{"compound": "ScBe₄Al", "space_group": "F4̄3m", "method": "DFT (r2SCAN)", "conventional cell volume (Z = 4) [Å³]": 277.4, "volume per atom [Å³]": 11.56}
{"compound": "Cu(NO₃)₂ (copper(II) nitrate)", "space_group": "P3̄", "method": "r2SCAN+U+rVV10", "volume of the unit cell (Z = 3) [Å³]": 447.9, "volume per atom [Å³]": 16.59}